Within HISS, the (101) surface of Ti5AlSb2 [I4/mcm] (6.9 Å film) is found to have a near-Fermi-level density of states (DOS, window half-width ≈ 0.2 eV) of 0.460 states/eV per atom.
Within DFT-HSE06, the (101) face of CeNiSb2 [No. 129] (11.8 Å film) is found to have a near-Fermi-level density of states (DOS, window half-width ≈ 0.2 eV) of 0.606 states/eV per atom.
The (110) face of YZrZn2 [No. 123] (9.6 Å film) was studied in MS-PBEl, where its near-Fermi-level density of states (DOS, window half-width ≈ 0.2 eV) equals 0.934 states/eV per atom.
Within HISS, HfAlC2 [P4/mmm] (+1.2% uniaxial strain along [001]) is found to have a near-Fermi-level density of states (DOS, window half-width ≈ 0.2 eV) of 0.495 states/eV per atom, a Fermi-surface average of v_F of 4.906 10⁵ m/s, an E_strain of 1.887 meV per atom and a uniaxial normal stress (compression negative) of 3.954 GPa.